Simulation summary

| formula | symmetry | case | theory | theoretical band gap [eV] | expt. |
|---|---|---|---|---|---|
| SrCo3Ga2 | P6/mmm | - | hybrid DFT (HSE06) | 0.0 | - |
| NbGeAs | #129 | - | DFT (LDA) | 0.0 | - |
| YHf₂ZrN₅ | #63 | - | DD-r²SCANH with spin-orbit coupling | 1.1 | - |
| D022 niobium trialuminide | #139 | under uniaxial strain of -1.5% in the [100] direction | hybrid DFT (HSE06) | 0.0 | unstrained NbAl3 (phase not stated): band gap = 0 eV (metallic, no gap) |
| Na₂ScCl₅ | #63 | - | hybrid DFT (HSE06) | 5.1 | - |
| Ga₅AlAs₄Sb₂ | #156 | +2.4% biaxial strain in (0001), no Poisson relaxation | DFT (PBEsol) | 0.0 | - |
| Au₂In₂Sn | #156 | - | DFT (PBEsol) | 0.0 | - |
| LaAgSbH | P4/nmm | - | hybrid DFT (HSE06) | 0.0 | - |